Computed values

formula & symmetry & system & functional & result \\
\hline
FePdAu2 & #123 & - & r²SCAN & net spin moment 0.84 Bohr magnetons per atom \\
CoSi3P3 & P21 & - & r²SCAN & single-crystal elastic constant C46 -2.7 GPa \\
ordered Sr0.5Ca0.5YTe2 & #10 & - & r²SCAN+rVV10 & ρλ along the worst axis 32.2 ×10⁻¹⁶ Ω m² \\
La6RhIr2Pt & #146 & - & r²SCAN & abs. cross section per particle volume (small sphere in water, 400–700 nm) 15 μm²/μm³; abs. cross section per particle volume (small sphere in water, 700–1350 nm) 6.5 μm²/μm³ \\
Ta3WMo & #2 & - & r²SCAN & D(E_F) with spin-orbit interaction 0.82 per eV per atom \\
K4Au2Se & #139 & - & r²SCAN+rVV10 & net spin moment 0.00 Bohr magnetons per atom \\
Li on c-BN(001) & - & - & r²SCAN & areal energy density of the interface 2.54 J m-2 \\
Y2Rh2Al3 & C2/m & - & r²SCAN & shear modulus G 47.7 GPa; E 124 GPa; Poisson coefficient 0.30; density ρ 5.79 g cm⁻³; bulk modulus B 103 GPa; universal anisotropy 1.1 \\
CsAg2Cl3 & #71 & - & r²SCAN+rVV10 & E_above_hull 7 meV/atom; atomisation energy per atom 3.07 eV per atom; density ρ 4.58 g cm⁻³ \\
BiSbOSe2 & #129 & - & r²SCAN+rVV10 & density ρ 7.33 g cm⁻³ \\
TaNbCN & #160 & - & RPA@r²SCAN & formation energy from the elements -0.90 eV per atom \\
LaScO2S & #99 & - & r²SCAN & formation energy from the elements -3.42 eV per atom \\
NaIF6 & #148 & - & r²SCAN & E_above_hull 31 meV/atom; atomisation energy per atom 2.92 eV per atom; density ρ 3.44 g cm⁻³; ΔE_f with SOC -1.958 eV per atom \\
AlP0.25Sb0.75/InAs on InAs(001) & - & - & HSE06 with spin–orbit coupling & conduction band lineup (second layer measured from the first layer) -1.037 eV; valence band lineup (first layer measured from the second layer) 0.113 eV; calculated energy gap of the first layer 1.223 eV; calculated energy gap of the second layer 0.300 eV \\
Rb2Cu2VTe4 & C222 & - & HSE & calculated smallest direct gap 0.90 eV \\
TiSn2O6 & P42/mnm & electrons & r²SCAN with spin–orbit coupling & Seebeck coefficient α for a doping density of 1e+18/cm³ at 300 K -514 μV K⁻¹; Seebeck coefficient α for a doping density of 1e+19/cm³ at 300 K -318 μV K⁻¹; Seebeck coefficient α for a doping density of 1e+20/cm³ at 300 K -141 μV K⁻¹; Seebeck coefficient α for a doping density of 1e+21/cm³ at 300 K -45 μV K⁻¹ \\